Crystal & Space group & System & Theory & Remark & Result \\
\hline
Cr$_2$O$_6$TiZn & R3, #146 & - & r2SCAN+U and HSE06 & - & frequency of the strongest IR mode 474 cm^-1; I$_{IR}$ of the strongest band 2685 km/mol; total infrared intensity 9832 km/mol; highest polar LO phonon frequency 764 cm^-1 \\
BaGd$_2$Se$_4$ & Pnma, #62 & - & r2SCAN+rVV10 shifted to the HSE06 gap & - & calculated onset–gap separation (E$_{onset}$ − E$_{gap}$) 0.65 eV; direct absorption onset at α = 10 μm⁻¹ 3.28 eV; α$_{dir}$(589 nm) 0.00 per μm; ideal solar cell efficiency for a 0.5 μm thick absorber with direct absorption only 7.8 % \\
AlSr & R-3m, #166 & - & optB88-vdW & - & calculated band gap 0.00 eV \\
Al (001)/LaScO$_3$ (100) interface & - & - & r2SCAN+rVV10 & - & equilibrium interface separation d$_{eq}$ 2.01 angstrom \\
AgO$_8$V$_3$ & P-3m1, #164 & - & r2SCAN & - & electron effective mass for density of states calculations 2.4 m_0; conduction-band effective DOS at 300 K 9.5e+19 cm^-3; energy distance from the lowest conduction band to the next 0.00 eV; valence-band hole effective mass 9.6 m_0; m$_{dh}$* 17 m_0; N$_v$ at 300 K 1.8e+21 cm^-3 \\
Cu$_2$F$_9$HgTl$_3$ & C2, #5 & - & r2SCAN+U & - & net magnetization 0.00 μB/atom \\
RbEuPSe4 & P21/m & - & r2SCAN+rVV10 & - & E_above_hull 4 meV atom⁻¹; crystal binding energy relative to isolated atoms 3.68 eV per atom; calculated density 4.70 g/cm3 \\
Ba$_5$In$_5$O$_{12}$(011) slab & P-1, #2 & terminated by half a layer of In, with BaO$_2$, In and O beneath & r2SCAN & - & outward displacement of the outermost In atoms relative to the slab centre 0.07 angstrom \\
La2RhAu3Ga4 & P-4m2 & - & r2SCAN & - & unscreened free-electron (Drude) plasma energy 4.09 eV; lowest unscreened intraband plasma energy over electric-field directions 1.97 eV; energy of the lowest-lying plasmon 12.55 eV; −ε′/ε″ (633 nm) 0.21; total solar absorptance of an opaque surface 38 %; visible light transmission (VLT) through a 10 nm film 29 % \\
antimony replacing silicon at the interface between TiSi(001) and Si(111) & - & 1.95 x 10^14 cm^-2 & r2SCAN & the Fermi level reaches a band edge; an idealized interface; this method failed its lab check & Schottky barrier height change for electrons relative to the clean interface -0.23 eV \\
AuGa$_2$Y$_5$ & I4/mcm, #140 & - & r2SCAN & - & density of states at the Fermi energy including spin-orbit interaction 0.69 per eV per atom \\
CdTe$_2$Zn & Cm, #8 & Te on the Cd site (Te$_\text{Cd}$), 2a (0, 0, 0) & HSE06 & further charges may be stable & (2+/+) level relative to the valence band maximum 0.12 eV; (2+/+) level's depth below the conduction band minimum 1.72 eV; (+/0) level relative to the valence band maximum 0.33 eV; (+/0) level's depth below the conduction band minimum 1.51 eV; (0/2-) level relative to the valence band maximum 1.36 eV; (0/2-) level's depth below the conduction band minimum 0.47 eV \\
PdSc$_2$Zn & P4/mmm, #123 & - & r2SCAN & - & reflectivity (450 nm) 37 %; reflectivity (550 nm) 41 %; reflectivity (633 nm) 55 %; reflectivity (650 nm) 57 % \\
Al$_3$Ni$_5$ & Cmmm, #65 & (100) biaxial strain, ε$_∥$ = +2%, ε$_⊥$ = 0 & r2SCAN & - & lowest optical-branch frequency at the BZ center (negative for an imaginary mode) 114.5 cm^-1 \\
BaCuAs & P-6m2 & on the lattice of BaCuP & r2SCAN & without LO-TO splitting & highest phonon wavenumber at q = 0 (without LO–TO splitting) 223 cm^-1 \\
CuOPdSe(110) slab & P4/nmm, #129 & terminated by half a layer of CuOSe, with Pd beneath & r2SCAN & - & work function φ 5.23 eV \\